Simulation summary

r2SCAN solubility by mass action in a pair-diffusion simulation gives a sample of Si with an initial P concentration of 4×10²⁰ cm⁻³ in the top 33 nm and a background Ga concentration of 5×10¹⁸ cm⁻³, held at 1180 °C for 0.001 seconds an active dopant at the surface of 26.3 10¹⁹ cm⁻³. GGA-PBEsol gives L21 HfPd2Al a density of states within about 0.2 eV of the Fermi level of 0.588 states/eV per atom and a mean Fermi velocity of 4.753 10⁵ m/s. r²SCAN gives trigonal Li2Mg3SnTe2 in P3m1 a formation energy of -0.78 eV/atom. r2SCAN+D4 gives triclinic P4S13 in P1 a theoretical least direct gap of 1.87 eV. GGA-PBE predicts that cubic MgMoPt in F-43m (wavelength: 633, thickness: 10) has a least plasma energy over polarisations of 3.49 eV, a reflectance at 633 nm of 70 %, a plasmonic quality −ε1/ε2 at 633 nm of 0.53, a lightness L* of 87, a redness a* of -4 and a yellowness b* of 18. r²SCAN gives hexagonal scandium disilicide in P6/mmm a density of 3.33 g/cm³, an energy above competing phases of 209 meV/atom, a cohesive energy of 4.82 eV/atom and a states at Fermi level of 0.60 per eV per atom. HSE06 gives orthorhombic CdSnSBr2 in Cmcm a theoretical least direct gap of 3.08 eV. r2SCAN, for the best-conducting or the mean polarisation gives orthorhombic Pt3Al5Si in Imm2 an energy of the lowest plasmon for the best-conducting or the mean polarisation of 2.84 eV.